crystal; space group; method; result
tetragonal FeCoGa2; P4/mmm; r²SCAN; "n(Fe 3d) per atom summed over filled states 6.9; Fe 3d-band center vs. EF (occupied states) -2.42 eV; n(Co 3d) per atom summed over filled states 8.0; Co 3d-band center vs. EF (occupied states) -1.96 eV; n(Ga 4s) per atom summed over filled states 1.1; Ga 4s-band center vs. EF (occupied states) -7.76 eV"
C2H7O8P2Yb; P-1; r²SCAN+rVV10; "n(C 2p) per atom summed over filled states 3.1; DOS-weighted average of E − E_VBM over occupied C 2p states -4.29 eV; n(P 3p) per atom summed over filled states 1.3; DOS-weighted average of E − E_VBM over occupied P 3p states -5.55 eV; n(O 2p) per atom summed over filled states 5.0; DOS-weighted average of E − E_VBM over occupied O 2p states -3.43 eV"
monoclinic Zn2FeTaO6; P21/m; r²SCAN+U; "n(O 2p) per atom summed over filled states 5.1; DOS-weighted average of E − E_VBM over occupied O 2p states -2.83 eV"
rhombohedral LaTaN2; R-3m; r²SCAN; "n(N 2p) per atom summed over filled states 4.0; N 2p-band center vs. EF (occupied states) -4.79 eV"
Sc2HfZr3N6; C2/m; r²SCAN; "n(N 2p) per atom summed over filled states 4.2; N 2p-band center vs. EF (occupied states) -5.02 eV"
monoclinic Li4SnSiO6; C2; r²SCAN; "n(O 2p) per atom summed over filled states 5.2; DOS-weighted average of E − E_VBM over occupied O 2p states -2.17 eV"
tetragonal LaIrPdSn2; P4/nmm; r²SCAN; "n(La 5d) per atom summed over filled states 2.0; La 5d-band center vs. EF (occupied states) -2.29 eV; n(La 4f) per atom summed over filled states 0.2; La 4f-band center vs. EF (occupied states) -1.67 eV; n(Ir 5d) per atom summed over filled states 8.2; Ir 5d-band center vs. EF (occupied states) -2.49 eV"
La2Pt5B; I4mm; r²SCAN; "n(La 5d) per atom summed over filled states 2.0; La 5d-band center vs. EF (occupied states) -3.56 eV; n(La 4f) per atom summed over filled states 0.2; La 4f-band center vs. EF (occupied states) -2.70 eV; n(Pt 5d) per atom summed over filled states 8.9; Pt 5d-band center vs. EF (occupied states) -3.43 eV"
Ti4C3As; P63/mmc; r²SCAN; "n(Ti 3d) per atom summed over filled states 2.8; Ti 3d-band center vs. EF (occupied states) -3.10 eV; n(C 2p) per atom summed over filled states 3.4; C 2p-band center vs. EF (occupied states) -3.36 eV; n(As 4s) per atom summed over filled states 1.6; As 4s-band center vs. EF (occupied states) -11.51 eV"
orthorhombic Fe3RuIr4; Pmma; r²SCAN; "n(Fe 3d) per atom summed over filled states 6.5; Fe 3d-band center vs. EF (occupied states) -3.48 eV; n(Ru 4d) per atom summed over filled states 7.2; Ru 4d-band center vs. EF (occupied states) -3.22 eV; n(Ir 5d) per atom summed over filled states 8.0; Ir 5d-band center vs. EF (occupied states) -3.51 eV"
K2SnSbH; P21/m; r²SCAN+rVV10; "n(Sb 5s) per atom summed over filled states 1.7; DOS-weighted average of E − E_VBM over occupied Sb 5s states -8.74 eV; n(Sb 5p) per atom summed over filled states 4.0; DOS-weighted average of E − E_VBM over occupied Sb 5p states -1.76 eV; n(H 1s) per atom summed over filled states 1.2; DOS-weighted average of E − E_VBM over occupied H 1s states -4.81 eV"
rhombohedral ZnIn3; R-3m; r²SCAN; "n(Zn 3d) per atom summed over filled states 10; Zn 3d-band center vs. EF (occupied states) -7.63 eV; n(In 5s) per atom summed over filled states 1.3; In 5s-band center vs. EF (occupied states) -4.90 eV; n(In 5p) per atom summed over filled states 2.0; In 5p-band center vs. EF (occupied states) -3.43 eV"
tetragonal LaScSn6; P4/mmm; r²SCAN; "n(La 5d) per atom summed over filled states 2.3; La 5d-band center vs. EF (occupied states) -3.06 eV; n(La 4f) per atom summed over filled states 0.2; La 4f-band center vs. EF (occupied states) -1.25 eV; n(Sc 3d) per atom summed over filled states 1.9; Sc 3d-band center vs. EF (occupied states) -2.07 eV"
orthorhombic CaAu2Ga5; Immm; r²SCAN; "n(Au 5d) per atom summed over filled states 9.5; Au 5d-band center vs. EF (occupied states) -5.64 eV; n(Ga 4s) per atom summed over filled states 1.2; Ga 4s-band center vs. EF (occupied states) -6.44 eV; n(Ga 4p) per atom summed over filled states 2.2; Ga 4p-band center vs. EF (occupied states) -4.07 eV"
orthorhombic Mn3Al2Ge; Cmmm; r²SCAN; "n(Ge 4p) per atom summed over filled states 3.2; Ge 4p-band center vs. EF (occupied states) -4.37 eV"
HgCdIn2I4; C2/m; r²SCAN+rVV10; "n(In 5p) per atom summed over filled states 1.2; n(I 5p) per atom summed over filled states 5.4; DOS-weighted average of E − E_VBM over occupied I 5p states -2.79 eV"
Ba4ZrN4; P-1; r²SCAN; "n(Ba 5p) per atom summed over filled states 5.9; DOS-weighted average of E − E_VBM over occupied Ba 5p states -12.65 eV; n(Zr 4d) per atom summed over filled states 2.6; DOS-weighted average of E − E_VBM over occupied Zr 4d states -1.81 eV; n(N 2p) per atom summed over filled states 4.5; DOS-weighted average of E − E_VBM over occupied N 2p states -1.22 eV"
tetragonal Ba2AuZn3Ge4; P-4m2; r²SCAN; "n(Ge 4s) per atom summed over filled states 1.7; Ge 4s-band center vs. EF (occupied states) -8.28 eV; n(Ge 4p) per atom summed over filled states 3.6; Ge 4p-band center vs. EF (occupied states) -2.60 eV"
orthorhombic NbPdTe5; Pnma; r²SCAN+rVV10; "n(Te 5p) per atom summed over filled states 4.1; Te 5p-band center vs. EF (occupied states) -3.13 eV"
tetragonal TiRh2Pd; P4/mmm; r²SCAN; "n(Ti 3d) per atom summed over filled states 2.7; Ti 3d-band center vs. EF (occupied states) -2.43 eV; n(Rh 4d) per atom summed over filled states 8.3; Rh 4d-band center vs. EF (occupied states) -2.73 eV; n(Pd 4d) per atom summed over filled states 9.1; Pd 4d-band center vs. EF (occupied states) -3.75 eV"
tetragonal Sc2CuAl; P4/mmm; r²SCAN; "n(Sc 3d) per atom summed over filled states 1.9; Sc 3d-band center vs. EF (occupied states) -1.85 eV; n(Cu 3d) per atom summed over filled states 9.7; Cu 3d-band center vs. EF (occupied states) -3.38 eV; n(Al 3p) per atom summed over filled states 2.6; Al 3p-band center vs. EF (occupied states) -2.39 eV"
trigonal RbNaGe2As2; P3m1; r²SCAN+rVV10; "n(As 4s) per atom summed over filled states 1.6; DOS-weighted average of E − E_VBM over occupied As 4s states -10.97 eV; n(As 4p) per atom summed over filled states 3.7; DOS-weighted average of E − E_VBM over occupied As 4p states -3.20 eV"
trigonal K2NaRhH6; P-3m1; r²SCAN; "n(K 3p) per atom summed over filled states 6.0; DOS-weighted average of E − E_VBM over occupied K 3p states -12.70 eV; n(Rh 4d) per atom summed over filled states 8.4; DOS-weighted average of E − E_VBM over occupied Rh 4d states -0.87 eV; n(H 1s) per atom summed over filled states 1.3; DOS-weighted average of E − E_VBM over occupied H 1s states -1.75 eV"
tetragonal Ba2Zn4In3Ge; P-4m2; r²SCAN; "n(In 5p) per atom summed over filled states 3.0; In 5p-band center vs. EF (occupied states) -2.09 eV; n(Ge 4s) per atom summed over filled states 1.7; Ge 4s-band center vs. EF (occupied states) -7.94 eV; n(Ge 4p) per atom summed over filled states 3.4; Ge 4p-band center vs. EF (occupied states) -2.42 eV"
monoclinic RbCrIO6; C2; r²SCAN; "n(O 2p) per atom summed over filled states 4.9; DOS-weighted average of E − E_VBM over occupied O 2p states -3.15 eV"
Gd2Si4CN6; P21/c; r²SCAN; "n(Gd 5d) per atom summed over filled states 1.3; DOS-weighted average of E − E_VBM over occupied Gd 5d states -2.65 eV; n(Gd 4f) per atom summed over filled states 7.1; DOS-weighted average of E − E_VBM over occupied Gd 4f states -3.44 eV; n(Si 3p) per atom summed over filled states 1.3; DOS-weighted average of E − E_VBM over occupied Si 3p states -4.49 eV"
triclinic LiCd4Ge5O14(OH); P-1; r²SCAN; "n(O 2p) per atom summed over filled states 5.1; DOS-weighted average of E − E_VBM over occupied O 2p states -2.44 eV; n(H 1s) per atom summed over filled states 0.3; DOS-weighted average of E − E_VBM over occupied H 1s states -6.48 eV"
tetragonal Ba2MgGa3Ge4; P-4m2; r²SCAN; "n(Ge 4s) per atom summed over filled states 1.5; Ge 4s-band center vs. EF (occupied states) -8.47 eV; n(Ge 4p) per atom summed over filled states 3.2; Ge 4p-band center vs. EF (occupied states) -2.94 eV"
trigonal HfTaN; P3m1; r²SCAN; "n(Hf 5d) per atom summed over filled states 2.7; Hf 5d-band center vs. EF (occupied states) -2.99 eV; n(Ta 5d) per atom summed over filled states 3.6; Ta 5d-band center vs. EF (occupied states) -2.92 eV; n(N 2p) per atom summed over filled states 4.1; N 2p-band center vs. EF (occupied states) -6.30 eV"
triclinic C26H28N4O10; P-1; r²SCAN+rVV10; "n(C 2p) per atom summed over filled states 2.6; DOS-weighted average of E − E_VBM over occupied C 2p states -4.97 eV; n(H 1s) per atom summed over filled states 0.7; DOS-weighted average of E − E_VBM over occupied H 1s states -4.99 eV; n(O 2p) per atom summed over filled states 4.6; DOS-weighted average of E − E_VBM over occupied O 2p states -3.06 eV"
monoclinic KHf2S4; P2/m; r²SCAN+rVV10; "n(K 3p) per atom summed over filled states 6.0; K 3p-band center vs. EF (occupied states) -15.22 eV; n(Hf 5d) per atom summed over filled states 2.8; n(S 3p) per atom summed over filled states 4.7; S 3p-band center vs. EF (occupied states) -4.38 eV"
monoclinic C12H15ClFN; P21; r²SCAN+rVV10; "n(C 2p) per atom summed over filled states 2.8; DOS-weighted average of E − E_VBM over occupied C 2p states -4.32 eV; n(H 1s) per atom summed over filled states 0.6; DOS-weighted average of E − E_VBM over occupied H 1s states -5.34 eV; n(N 2p) per atom summed over filled states 3.5; DOS-weighted average of E − E_VBM over occupied N 2p states -7.16 eV"